* VO(PO$_{4}$) (space group #85), interstitial vanadium: r²SCAN+rVV10 with HSE06 band edges (remark: further charges may be stable) E(2+/+) - E$_{VBM}$ 1.73 eV, E$_{CBM}$ - E(2+/+) 1.38 eV
* CuMg2GaSe4 (space group I-42m), Al on Mg's site: HSE06 hybrid DFT (remark: further charges may be stable) E(+/0) - E$_{VBM}$ 2.18 eV, E$_{CBM}$ - E(+/0) 0.03 eV